First-principles data

| Formula | Space group | Method | Result |
|---|---|---|---|
| zinc(II) sulfide | #156 | Stillinger-Weber (force field) | cell volume V 395.0 Å³; number of formula units Z 10 |
| IrPd₂Ni₅Si₈ | #6 | PET-OMAD-S (machine-learned potential) | unit-cell volume 205.8 Å³; number of atoms in the cell 16 |
| HgNbSe3 | P1 | r2SCAN+rVV10 | cell volume (Z = 8) 1021 Å³ |
| rock-salt SnTe | Fm-3m | LDA | unit cell volume (Z = 4) 241.0 Å³; volume per atom 30.13 Å³ |
| Gd₃Ni₂ | #63 | PBE | conventional cell volume 487.4 Å³; number of formula units Z 4; volume per atom 24.37 Å³ |
| TiVMo₂N₄ | #156 | r2SCAN | volume of the conventional unit cell (Z = 1) 76.61 Å³ |
| CaLaMo₂O₇ | #15 | r2SCAN+U | volume of the unit cell (Z = 4) 574.2 Å³ |
| WMo₃S₄Te₄ | #187 | r2SCAN+D3(BJ) | unit cell volume 255.7 Å³; number of formula units Z 1 |